First-principles data

At the r2SCAN+U shifted to the HSE06 gap level, MgFe2O5 (space group Cmcm) shows a long-wavelength refractive index of 2.76, a high-frequency dielectric constant ε∞ of 7.60, a refractive index at a wavelength of 589 nm of 2.40, a Δn (long-wavelength limit) of 0.588, a Δn at 589 nm of 0.361 and a threshold energy for direct absorption of 1 per micrometer of 1.44 eV. At the r2SCAN+rVV10 shifted to the HSE06 gap level, C9H12N6O5 (space group P-1) shows a long-wavelength refractive index of 1.75, a high-frequency dielectric constant ε∞ of 3.08, a refractive index at a wavelength of 589 nm of 1.80, a Δn (long-wavelength limit) of 0.424, a Δn at 589 nm of 0.505 and a νd of 19. At the r2SCAN shifted to the HSE06 gap level, PbO2 (space group I4/m) shows a long-wavelength refractive index of 2.18, a high-frequency dielectric constant ε∞ of 4.75, a refractive index at a wavelength of 589 nm of 2.52, a Δn (long-wavelength limit) of 0.084, a Δn at 589 nm of 0.110 and a threshold energy for direct absorption of 1 per micrometer of 1.97 eV. As measured, PbO2 (plattnerite, P42/mnm) has a size of the birefringence of 0.005 (at 589 nm). As measured, PbO2 (plattnerite, rutile type, P42/mnm) has a refractive index of 2.3 (at 589 nm, mean). As measured, PbO2 (rutile type, P42/mnm) has an electronic permittivity of 6.76 (from n squared). According to r2SCAN+rVV10 shifted to the HSE06 gap, Tl2ScNpSe4 (space group P2/m) has a long-wavelength refractive index of 2.93, a high-frequency dielectric constant ε∞ of 8.61, a refractive index at a wavelength of 589 nm of 3.07, a Δn (long-wavelength limit) of 0.140, a Δn at 589 nm of 0.290 and a threshold energy for direct absorption of 1 per micrometer of 1.33 eV. According to r2SCAN shifted to the HSE06 gap, melilite-type Dy2Be2GeO7 has a long-wavelength refractive index of 1.83, a high-frequency dielectric constant ε∞ of 3.36, a refractive index at a wavelength of 589 nm of 1.85, a Δn (long-wavelength limit) of 0.030, a Δn at 589 nm of 0.032 and a νd of 58. According to r2SCAN+rVV10 shifted to the HSE06 gap, Rb2MnVS4 (space group Fddd) has a long-wavelength refractive index of 2.18, a high-frequency dielectric constant ε∞ of 4.74, a refractive index at a wavelength of 589 nm of 2.86, a Δn (long-wavelength limit) of 0.395, a Δn at 589 nm of 1.692 and a threshold energy for direct absorption of 1 per micrometer of 2.13 eV. At the r2SCAN shifted to the HSE06 gap level, TlCuPS3 (space group P21/c) shows a long-wavelength refractive index of 2.53, a high-frequency dielectric constant ε∞ of 6.38, a refractive index at a wavelength of 589 nm of 2.70, a Δn (long-wavelength limit) of 0.122, a Δn at 589 nm of 0.144 and a νd of 11. According to r2SCAN shifted to the HSE06 gap, antiperovskite Ca3BiN (space group Pm-3m) has a long-wavelength refractive index of 3.00, a high-frequency dielectric constant ε∞ of 8.99, a refractive index at a wavelength of 589 nm of 3.38, a threshold energy for direct absorption of 1 per micrometer of 1.07 eV, a calculated absorption edge offset above Eg of 0.02 eV and a threshold energy for direct absorption of 10 per micrometer of 2.21 eV. According to r2SCAN+rVV10 shifted to the HSE06 gap, Cs2RbPdO2 (space group Pnnm) has a long-wavelength refractive index of 2.02, a high-frequency dielectric constant ε∞ of 4.09, a refractive index at a wavelength of 589 nm of 1.90, a Δn (long-wavelength limit) of 0.070, a Δn at 589 nm of 0.342 and a threshold energy for direct absorption of 1 per micrometer of 1.85 eV. According to r2SCAN shifted to the HSE06 gap, Na3CrH6 (space group R-3) has a long-wavelength refractive index of 1.71, a high-frequency dielectric constant ε∞ of 2.94, a refractive index at a wavelength of 589 nm of 1.75, a Δn (long-wavelength limit) of 0.005, a Δn at 589 nm of 0.006 and a νd of 28. At the r2SCAN shifted to the HSE06 gap level, Mg2SiSe4 (space group Pnma) shows a long-wavelength refractive index of 2.37, a high-frequency dielectric constant ε∞ of 5.60, a refractive index at a wavelength of 589 nm of 2.48, a Δn (long-wavelength limit) of 0.091, a Δn at 589 nm of 0.105 and a νd of 16. At the r2SCAN+U shifted to the HSE06 gap level, Li3Mn2CrO6 (space group C2/m) shows a long-wavelength refractive index of 2.07, a high-frequency dielectric constant ε∞ of 4.28, a refractive index at a wavelength of 589 nm of 2.14, a Δn (long-wavelength limit) of 0.295, a Δn at 589 nm of 0.351 and a threshold energy for direct absorption of 1 per micrometer of 2.59 eV.